Computed values

compound, space group, method, result, experimental value
Mg2Ag5Cd5, C2/m, r2SCAN, shear modulus μ 18 GPa; tensile modulus 49 GPa, -
K2NaMoF6, Fm-3m, r2SCAN+U, shear modulus μ 25.1 GPa; tensile modulus 64.0 GPa; negative ratio of transverse to axial strain 0.28; density 3.37 g cm⁻³; bulk modulus 48.1 GPa; universal anisotropy 1.1, "density 3.2 g/cm³ (elpasolite, powder)"
InAlN2, Pna21, r2SCAN, shear modulus μ 89.6 GPa; tensile modulus 230 GPa; negative ratio of transverse to axial strain 0.28; density 5.54 g cm⁻³; bulk modulus 174 GPa; universal anisotropy 0.08, -
CsLiPuCl6, P-31c, r2SCAN+rVV10, shear modulus μ 5.6 GPa; tensile modulus 14.9 GPa; negative ratio of transverse to axial strain 0.34; density 3.32 g cm⁻³; bulk modulus 14.8 GPa; universal anisotropy 1.9, -
Sr2CaUO6, P2_1/c, r2SCAN, shear modulus μ 51.6 GPa; tensile modulus 134 GPa; negative ratio of transverse to axial strain 0.30; density 5.98 g cm⁻³; bulk modulus 109 GPa; universal anisotropy 0.09, -
Lu2TeS2, Immm, r2SCAN+rVV10, shear modulus μ 30 GPa; tensile modulus 77 GPa, -
ordered Mg0.2Zn0.8Se, P3m1, r2SCAN, shear modulus μ 25.7 GPa; tensile modulus 67.7 GPa; negative ratio of transverse to axial strain 0.32; density 4.82 g cm⁻³; bulk modulus 61.1 GPa; universal anisotropy 0.27, -
BaAg4Te3, P4/mmm, r2SCAN+rVV10, shear modulus μ 13.5 GPa; tensile modulus 37.0 GPa; negative ratio of transverse to axial strain 0.37; density 7.28 g cm⁻³; bulk modulus 48.9 GPa; universal anisotropy 0.55, -
C16H16Ag2F6N2O6S4, P-1, r2SCAN+rVV10, shear modulus μ 5.2 GPa; tensile modulus 13.9 GPa; negative ratio of transverse to axial strain 0.35; density 2.31 g cm⁻³; bulk modulus 15.1 GPa; universal anisotropy 4.1, -
C14H8CuF4N4O4, P-1, r2SCAN+rVV10, shear modulus μ 8.4 GPa; tensile modulus 21.8 GPa; negative ratio of transverse to axial strain 0.29; density 2.01 g cm⁻³; bulk modulus 13.5 GPa; universal anisotropy 9.8, -
KAgSe, P4/nmm, r2SCAN+rVV10, shear modulus μ 15 GPa; tensile modulus 40 GPa, -
Sr4Pd3Zn, Pmm2, r2SCAN, shear modulus μ 17.1 GPa; tensile modulus 44.3 GPa; negative ratio of transverse to axial strain 0.30; density 5.39 g cm⁻³; bulk modulus 36.2 GPa; universal anisotropy 0.24, -